1. tetragonal AgGe2Pd7 (space group I4/mmm, no. 139): r²SCAN states at the Fermi level per eV per atom of its element (Pd 4d) 0.21, states at the Fermi level per eV per atom of its element (Ag 4d) 0.11, states at the Fermi level per eV per atom of its element (Ge 4s) 0.071, states at the Fermi level per eV per atom of its element (Ge 4p) 0.35
2. monoclinic GeIr2Si (space group P21/m, no. 11): r²SCAN states at the Fermi level per eV per atom of its element (Ir 5d) 0.62, states at the Fermi level per eV per atom of its element (Ge 4s) 0.064, states at the Fermi level per eV per atom of its element (Ge 4p) 0.32, states at the Fermi level per eV per atom of its element (Si 3p) 0.25
3. monoclinic NiScSi2Zr (space group C2/m, no. 12): r²SCAN states at the Fermi level per eV per atom of its element (Sc 3d) 0.47, states at the Fermi level per eV per atom of its element (Zr 4d) 0.64, states at the Fermi level per eV per atom of its element (Ni 3d) 0.52, states at the Fermi level per eV per atom of its element (Si 3p) 0.20
4. rhombohedral Ag12MgZn6 (space group R-3, no. 148): r²SCAN states at the Fermi level per eV per atom of its element (Ag 4d) 0.036, states at the Fermi level per eV per atom of its element (Zn 3d) 0.005